Computed values

Calculations on the point defect Va$_{\mathrm{Te}}^{0}$ in BiLiTe$_2$ [R-3m, no. 166] with r²SCAN+rVV10 yield a vacancy-induced Δμ$_{tot}$ of 0.00 μB.
With r²SCAN, we obtain for the point defect Va$_{\mathrm{Pt}}^{0}$ in Pt$_2$ErSi$_2$ [I4/mmm, no. 139] (remark: 4f moments left out) a vacancy-induced Δμ$_{tot}$ of 0.00 μB.
Calculations on the point defect Va$_{\mathrm{S}}^{0}$ in In$_2$CdS$_4$ [Fd-3m, no. 227] with r²SCAN+rVV10 yield a vacancy-induced Δμ$_{tot}$ of 0.00 μB.
With r²SCAN, we obtain for the point defect Va$_{\mathrm{O}}^{0}$ in MoZrO$_4$ [P2/c, no. 13] a vacancy-induced Δμ$_{tot}$ of 0.00 μB.
Calculations on the point defect Va$_{\mathrm{Pb}}^{0}$ in B1 PbS with r²SCAN+rVV10 yield a vacancy-induced Δμ$_{tot}$ of 0.00 μB.
With r²SCAN+rVV10, we obtain for the point defect Va$_{\mathrm{Ag}}^{0}$ in VAgCs$_2$Te$_4$ [Fddd, no. 70] a vacancy-induced Δμ$_{tot}$ of 0.00 μB.
With r²SCAN, we obtain for the point defect Va$_{\mathrm{N}}^{0}$ in AlInN$_2$ [Pna2$_1$, no. 33] a vacancy-induced Δμ$_{tot}$ of 0.00 μB.
Calculations on a neutral Y vacancy in Y6Ir5 [Immm] with r²SCAN yield a vacancy-induced Δμ$_{tot}$ of 0.00 μB.
With r²SCAN, we obtain for a neutral In vacancy in InGaAsP [R3m] a vacancy-induced Δμ$_{tot}$ of 1.91 μB.
With HSE06, we obtain for a neutral O vacancy in LaRhTeO6 [P-31c] a vacancy-induced Δμ$_{tot}$ of 0.00 μB.
Calculations on the point defect Va$_{\mathrm{Al}}^{0}$ in Al$_4$Sb$_3$As [P-43m, no. 215] with r²SCAN+rVV10 yield a vacancy-induced Δμ$_{tot}$ of 0.00 μB.
Calculations on the point defect Va$_{\mathrm{La}}^{0}$ in InPdLa [P-62m, no. 189] with r²SCAN yield a vacancy-induced Δμ$_{tot}$ of 0.00 μB.